Calculated properties

In$_2$TlRbSe$_2$ (space group P$\bar{1}$) by r²SCAN => volume of the unit cell 378.6 Å³, number of atoms in the cell 12
Cd$_3$MgS$_4$ (space group P$\bar{4}$3m) by r2SCAN+rVV10 => unit cell volume 195.0 Å³, number of atoms in the cell 8